Formula  Symmetry  Method  Remark  Result
tetragonal Tm$_2$CO  No. 141  r2SCAN meta-GGA  4f moments left out  total magnetic moment 0.00 μB per formula unit
Cs3OsS4  I4/mmm  DFT-LDA  -  magnetic moment per formula unit 0.00 μB